Calculated properties

According to r2SCAN meta-GGA, Ho6Co2Al in Immm has a bulk modulus K of 57 GPa.

According to r²SCAN+rVV10, the Au₃La₃Sb₄(100) surface in I4̄3d, #220 (outermost layer half a plane of La₂Au₂, subsurface 2 Sb) has an E_surf of 1.24 J/m^2.

According to r2SCAN meta-GGA, EuPtTe₅Ti in Cmc2₁, #36 (remark: the magnetic order is undecided) has a maximum on-site magnetic moment of 6.80 Bohr magnetons, a μ_0M_s of 0.36 T, an absolute value of the spin polarization at E_F of 82 % and a lowest energy among non-FM spin configurations, referenced to FM of 4 meV per magnetic atom.

According to r²SCAN+rVV10 with HSE06 band edges, the Si(100)/BiOF(001) heterointerface has a valence band offset of Si with respect to BiOF of 3.78 eV.

At the DFT (PBEsol) level, AsN₄O₄Sb₃ in P1, #1 shows a bulk modulus K of 24 GPa.

At the r²SCAN+rVV10 level, C₁₇H₂₃Cl₂N₃O₂Zn in P1, #1 shows a calculated band gap of 2.89 eV.

According to r2SCAN meta-GGA, ZrSb4O12 in I4/mmm has a mean atoms-in-molecules (AIM) charge on Zr of 2.73 e, a mean atoms-in-molecules (AIM) charge on Sb of 3.17 e and a mean atoms-in-molecules (AIM) charge on O of -1.28 e.

At the r²SCAN+U level, Ba₂F₁₁KV₂ in C2/m, #12 shows a distance to the convex hull of 34 meV atom⁻¹ and a calculated density of 3.86 g/cm³.

According to r2SCAN meta-GGA, a neutral missing silicon atom in AsMgPSi in Cc, #9 (Si-rich chemical potentials) (remark: ends as As on Si's site beside a vacancy of As) has a net magnetic moment change Δμ of 0.0 Bohr magnetons.

According to r2SCAN meta-GGA, TaVCr4 in F-43m has a mean atoms-in-molecules (AIM) basin volume for Ta of 15.5 Å³, a mean atoms-in-molecules (AIM) basin volume for V of 11.0 Å³ and a mean atoms-in-molecules (AIM) basin volume for Cr of 12.9 Å³.

At the r2SCAN meta-GGA level, CFe₂Ge₂Sc₂ in C2/m, #12 shows a mean atomic volume of 14.8 Å³ per atom.

According to HSE06 hybrid DFT, KNaRuCl6 in P-31c has a calculated band gap of 1.85 eV.